Task: estimate the r²SCAN result for Y$_3$ScS$_6$ (space group R-3).
Answer: volume 25 Å³/atom

Task: estimate the r²SCAN result for PdGe64 (space group R-3m).
Answer: bulk modulus 70 GPa